Simulation summary

With r2SCAN+rVV10, we obtain for UAc<sub>3</sub>Cs<sub>3</sub>Se<sub>8</sub> (R-3m) a unit cell volume (hexagonal axes, Z = 3) of 1778 Å³. With PET-OMat-S (machine-learned potential), we obtain for Ti<sub>7</sub>ZrN<sub>4</sub> (Imm2) a cell volume V of 310.4 Å³, a number of formula units Z of 2 and a volume per atom of 12.93 Å³. Calculations on AlGa<sub>2</sub>Sb<sub>3</sub> (P3m1) with LDA yield a cell volume of 337.4 Å³ and a number of formula units Z of 2. Calculations on Ga2Al10AsP7Sb4 (Cm) with optPBE-vdW yield a conventional cell volume of 1161 Å³ and a number of atoms in the cell of 48. With r²SCAN, we obtain for Ni<sub>4</sub>CoSc (F-43m) a unit-cell volume (24 atoms) of 294.7 Å³. Calculations on LiBeSb (P63mc) with r2SCAN+rVV10 yield a volume of the conventional unit cell (Z = 2) of 100.9 Å³. With r2SCAN+U, we obtain for NiIn2GeO6 (P-3c1) a conventional cell volume (20 atoms) of 259.4 Å³ and a volume per atom of 12.97 Å³. Calculations on MnCaB<sub>4</sub> (Pbam) with r²SCAN yield a volume of the unit cell (24 atoms) of 231.8 Å³. With PET-OMAD-S (machine-learned potential), we obtain for Zn5SSe4 (R3m) a unit cell volume (hexagonal axes) of 651.5 Å³ and a number of atoms in the cell of 30. Calculations on Al<sub>8</sub>AsPSb<sub>6</sub> (Amm2) with r²SCAN yield a unit-cell volume of 875.9 Å³ and a number of formula units Z of 2. With r²SCAN, we obtain for Ga<sub>3</sub>AlAu<sub>2</sub> (Pn-3m) a volume of the conventional unit cell of 221.6 Å³, a number of atoms in the cell of 12 and a volume per atom of 18.47 Å³. With PBE+D3(BJ), we obtain for portlandite (CaH<sub>2</sub>O<sub>2</sub>) a unit-cell volume of 53.03 Å³ and a number of atoms in the cell of 5. Calculations on ScCdSe<sub>2</sub> (P4/mmm) with MS1 yield a unit cell volume (4 atoms) of 90.05 Å³. With r²SCAN, we obtain for Ga<sub>9</sub>Ni<sub>2</sub>Sc<sub>3</sub> (Immm) a volume of the unit cell (Z = 2) of 446.9 Å³. With PBEsol, we obtain for Ge<sub>4</sub>WSiO<sub>8</sub> (P2/m) a unit cell volume (Z = 1) of 181.3 Å³ and a volume per atom of 12.95 Å³. With SevenNet-0 (machine-learned potential), we obtain for KH3Cu2S2O10 (C2/m) a unit cell volume (36 atoms) of 400.6 Å³. With PET-OMat-S (machine-learned potential), we obtain for Ni<sub>2</sub>SrGe (R-3m) a unit-cell volume (hexagonal axes) of 232.7 Å³ and a number of atoms in the cell of 12. With HSEsol, we obtain for Ba7MgAs16S32 (P1) a cell volume V of 1467 Å³ and a number of formula units Z of 1. With PBEsol, we obtain for LuYSe2F2 (#166) a volume of the conventional unit cell (hexagonal axes) of 362.4 Å³, a number of formula units Z of 3 and a volume per atom of 20.13 Å³. With PBEsol, we obtain for V<sub>2</sub>HfSi<sub>6</sub> (C222) a unit cell volume of 246.7 Å³ and a number of atoms in the cell of 18. With r2SCAN+U, we obtain for MnCuLa<sub>2</sub>O<sub>6</sub> (C2/m) a cell volume of 236.4 Å³, a number of formula units Z of 2 and a volume per atom of 11.82 Å³. With PBE, we obtain for Al<sub>6</sub>As<sub>2</sub>PSb<sub>3</sub> (Cm) a unit cell volume (Z = 2) of 629.3 Å³. With PET-OMat-S+D3(BJ) (machine-learned potential), we obtain for t-ZrO<sub>2</sub> a volume of the unit cell (Z = 2) of 67.85 Å³ and a volume per atom of 11.31 Å³. Calculations on Zn<sub>3</sub>Os (P6<sub>3</sub>/mmc) with r²SCAN yield a unit cell volume of 108.5 Å³ and a number of atoms in the cell of 8.